DFT results

At the r²SCAN level, MgRhPd₆ in No. 123 shows a mean Bader charge (Mg) of 1.61 e, a mean Bader charge (Rh) of 0.14 e and a mean Bader charge (Pd) of -0.29 e.
According to r²SCAN+rVV10, C10H6Cd2Cl4CuN4O4 in C2/c has a mean Bader charge (Cl) of -0.67 e.